First-principles data

Formula; Space group; Theory; Result
H3 K1 O8 Se2; P2₁/c; r2SCAN; "electron effective mass along a direction 6° from [101] 0.71 m_0; b-axis electron effective mass 0.75 m_0; electron effective mass along a direction 12° from [101̄] 0.78 m_0"
C₁₄H₂₀O₃; P1̄; r2SCAN+rVV10; "electron effective mass at 3° from the a axis 1.7 m_0; m_e* (3° from c*) 7.2 m_0"
Co1 Fe1 Mn1 O4; P4₁22; r2SCAN+U; "effective mass of electrons in the (001) plane 1.1 m_0; electron effective mass along [001] 3.6 m_0"
Cl6 Co1 Cs1 Sb1; P312; r2SCAN+U+rVV10; effective mass of electrons in the (001) plane 20 m_0
C10H15N3O4; Pc; r2SCAN+rVV10; "electron effective mass along a direction 16° from [101̄] 1.9 m_0; electron effective mass along a direction 14° from [101] 6.7 m_0"
Ac3Al2RhO9; P-3m1; r2SCAN; "effective mass of electrons in the (001) plane 1.1 m_0; electron effective mass along [001] 2.0 m_0"
C3H4N6O2; P21/c; r2SCAN+rVV10; m_e* (16° from c*) 47 m_0
MnAu2(CN)8·8H2O; P-1; r2SCAN+rVV10; "electron effective mass at 10° from the b axis 1.4 m_0; electron effective mass m* along a direction tilted 13° from the reciprocal axis a* 3.9 m_0; m_e* (6° from c*) 23 m_0"
Cl4 La3 Np1 O4; P4mm; r2SCAN; "effective mass of electrons in the (001) plane 2.1 m_0; electron effective mass along [001] 21 m_0"
KAgCdSe2; Cmme; r2SCAN+rVV10; "b-axis electron effective mass 0.18 m_0; electron effective mass m_e* along the a direction 0.35 m_0; electron effective mass along [001] 0.43 m_0"
dehydrated K-natrolite (K₂Al₂Si₃O₁₀); -; r2SCAN; "electron effective mass along [001] 0.50 m_0; electron effective mass m_e* along the a direction 0.50 m_0; b-axis electron effective mass 0.51 m_0"
Ba1 Cu1 In1 S3; Cmcm; r2SCAN; "electron effective mass m_e* along the a direction 0.26 m_0; b-axis electron effective mass 0.32 m_0; electron effective mass along [001] 0.40 m_0"
strontium metaphosphate (SrP₂O₆); P2₁; r2SCAN; "b-axis electron effective mass 0.48 m_0; electron effective mass at 15° from the a axis 0.53 m_0; m_e* (15° from c*) 0.54 m_0"
Ag1 Br3 Na2; Immm; r2SCAN+rVV10; "electron effective mass m_e* along the a direction 0.30 m_0; b-axis electron effective mass 0.32 m_0; electron effective mass along [001] 0.34 m_0"
Cu3TeS3Br; R3m; r2SCAN; "effective mass of electrons in the (001) plane 0.91 m_0; electron effective mass along [001] 0.74 m_0"
Bi2 Cu1 O6 Ta1; P2₁/c; r2SCAN; "effective mass m_n* for electrons 12° away from the c axis 0.43 m_0; b-axis electron effective mass 0.49 m_0; electron effective mass m* along a direction tilted 12° from the reciprocal axis a* 1.3 m_0"